Computed values

r²SCAN with HSE06 band edges predicts that Li3NbO4 in #13 (remark: only lower bounds) has an n-type pinning energy below the conduction band minimum of 0.57 eV.
DFT (r2SCAN) gives Sr3MgIn2 in #65 an orbital-resolved DOS at EF for Sr 4d (eV⁻¹ per Sr atom) of 0.55, an orbital-resolved DOS at EF for In 5s (eV⁻¹ per In atom) of 0.026 and an orbital-resolved DOS at EF for In 5p (eV⁻¹ per In atom) of 0.81.